{"compound": "rocksalt lead telluride", "space_group": "Fm3̄m", "method": "PBE", "cell volume V [Å³]": 283.7, "number of atoms in the cell": 8, "volume per atom [Å³]": 35.46}
{"compound": "YGa₃Al₄N₈", "space_group": "Cm", "method": "MACE-MPA-0 (machine-learned potential)", "unit-cell volume [Å³]": 381.1, "number of atoms in the cell": 32}
{"compound": "silicon carbide (SiC)", "space_group": "P6̄m2", "method": "LDA", "unit cell volume [Å³]": 84.44, "number of atoms in the cell": 8}
{"compound": "Zr₄NiPd", "space_group": "I422", "method": "r2SCAN", "conventional cell volume (12 atoms) [Å³]": 231.1}
{"compound": "CuCoOSe", "space_group": "R3m", "method": "PBE", "unit cell volume (hexagonal axes, 12 atoms) [Å³]": 174.6}
{"compound": "Sb₂BiPTe₂Se₄", "space_group": "Cm", "method": "SCAN+rVV10", "cell volume [Å³]": 576.7, "number of formula units Z": 2, "volume per atom [Å³]": 28.83}
{"compound": "Ti₅N", "space_group": "C2/c", "method": "r2SCAN", "volume of the conventional unit cell [Å³]": 360.9, "number of atoms in the cell": 24, "volume per atom [Å³]": 15.04}
{"compound": "In3P2Sb", "space_group": "Cmc21", "method": "r2SCAN", "unit-cell volume [Å³]": 687.4, "number of formula units Z": 4}
{"compound": "MnInGaBr₄", "space_group": "P2₁/m", "method": "r2SCAN+U+rVV10", "unit cell volume [Å³]": 442.7, "number of atoms in the cell": 14}
{"compound": "Ca₂ScWO₆", "space_group": "C2/m", "method": "r2SCAN", "cell volume (20 atoms) [Å³]": 242.7}
{"compound": "Ca2AsH", "space_group": "P-3m1", "method": "HSE06", "unit-cell volume (4 atoms) [Å³]": 102.9}
{"compound": "NaSnIrH6", "space_group": "P3m1", "method": "WC", "unit cell volume [Å³]": 96.65, "number of atoms in the cell": 9}
{"compound": "InGa₅As₃Sb₃", "space_group": "Cm", "method": "SevenNet-0 (machine-learned potential)", "cell volume V (Z = 2) [Å³]": 665.3}
{"compound": "AlSnTe₃", "space_group": "P3̄1m", "method": "rVV10", "unit cell volume (10 atoms) [Å³]": 332.7}
{"compound": "NbMoCSi", "space_group": "R3m", "method": "PBEsol", "volume of the unit cell (hexagonal axes, Z = 3) [Å³]": 160.0}
{"compound": "BaBi₂Te₄", "space_group": "R3̄m", "method": "rVV10", "unit cell volume (hexagonal axes, Z = 3) [Å³]": 804.1}
{"compound": "NbNiCuAl", "space_group": "I4̄m2", "method": "r2SCAN", "cell volume V [Å³]": 108.2, "number of atoms in the cell": 8}
{"compound": "MgSn2HgTe4", "space_group": "P2/m", "method": "PET-OMAD-S (machine-learned potential)", "volume of the conventional unit cell [Å³]": 229.1, "number of formula units Z": 1}
{"compound": "BaV₃NS₄", "space_group": "P1", "method": "r2SCAN", "unit cell volume [Å³]": 654.8, "number of atoms in the cell": 36}
{"compound": "D022 ZrAl3", "space_group": "I4/mmm", "method": "PBE", "unit cell volume [Å³]": 141.5, "number of formula units Z": 2}
{"compound": "trinickel boride (Ni₃B)", "space_group": "Pnma", "method": "r2SCAN-L", "unit cell volume (16 atoms) [Å³]": 149.8, "volume per atom [Å³]": 9.360}
{"compound": "Pb5SSe4", "space_group": "Immm", "method": "r2SCAN", "unit cell volume [Å³]": 578.4, "number of formula units Z": 2, "volume per atom [Å³]": 28.92}
{"compound": "Li7Au2", "space_group": "P-31m", "method": "SevenNet-l3i5 (machine-learned potential)", "volume of the unit cell (Z = 1) [Å³]": 161.4, "volume per atom [Å³]": 17.93}
{"compound": "Sn₄Cd₄S₄TeSe₃", "space_group": "Fmm2", "method": "MACE-MPA-0 (machine-learned potential)", "volume of the unit cell [Å³]": 1610, "number of formula units Z": 4}